L10 NiPt (No. 123) / MACE-MPA-0 (machine-learned potential) / unit-cell volume (2 atoms) 26.79 Å³
LaSc2Ga4 intermetallic (No. 71) / MACE-MPA-0 (machine-learned potential) / unit cell volume 306.3 Å³ / number of formula units Z 2
SrMg5Sb4 (P-3m1) / r2SCAN+rVV10 / volume of the unit cell 279.5 Å³ / number of atoms in the cell 10
CaZrH6 (Fm-3m) / DFT-r2SCAN / volume of the conventional unit cell 573.7 Å³ / number of formula units Z 4 / volume per atom 17.93 Å³
MgFe2SiP (No. 107) / DFT-r2SCAN / cell volume 131.6 Å³ / number of formula units Z 2 / volume per atom 13.16 Å³
zirconium telluride Zr2Te3 (No. 12) / DFT-r2SCAN / volume of the conventional unit cell (Z = 4) 574.4 Å³
copper indium aluminum oxide Cu2InAlO5 (No. 194) / DFT-PBEsol / volume of the conventional unit cell (Z = 2) 201.6 Å³
SrB2PbO6 (No. 148) / DFT-PBEsol / volume of the conventional unit cell (hexagonal axes) 379.1 Å³ / number of atoms in the cell 30